Formula & Space group & System & experiment & Method & Remark & Result \\
\hline
nevskite (BiSe) & - & (0001) surface plane, outermost layer Se, subsurface Bi, Se, Bi, Se and Bi & - & r2SCAN+rVV10 & - & surface energy 0.1 J/m² \\
monoclinic La2P3N7 & C2/c, monoclinic & - & - & r2SCAN & - & hole mass (along [101]) 1.5 m_e; hole mass (along [10−1]) 2.5 m_e; hole mass (along b) 4.8 m_e \\
MnSnO3 & R3c & - & MnSnO3 (perovskite structure, Pnma): bulk modulus = 196 GPa (powder, isothermal, zero-pressure value from 7-20 GPa data, derivative assumed 4, static compression) & r2SCAN+U & - & bulk modulus 180 GPa \\
rhombohedral Mn3Zr3S8 & R-3m, rhombohedral & - & - & r2SCAN & - & states at the Fermi level 0.29 per eV per atom \\
rhombohedral Ba2CaC6O6N6 & R-3, rhombohedral & Mn_Ca center & - & r2SCAN with HSE06 band edges & further charges may be stable & emission width at 300 K (electron capture at charge +1) 0.80 eV \\
YCo2Si2 & I4/mmm & - & - & r2SCAN & - & plasma energy (a) 3.5 eV; plasma energy (c) 5.1 eV \\
rhombohedral CsKSe & R-3m, rhombohedral & - & - & r2SCAN+D4 & - & static permittivity 6 \\
monoclinic GaF2 & C2/c, monoclinic & - & - & r2SCAN & - & electrons per atom (filled shells, Ga 4s) 1.1; band centre from the valence band top (filled shells, Ga 4s) -3.01 eV; electrons per atom (filled shells, Ga 4p) 0.6; band centre from the valence band top (filled shells, Ga 4p) -5.25 eV; electrons per atom (filled shells, F 2p) 5.5; band centre from the valence band top (filled shells, F 2p) -4.84 eV \\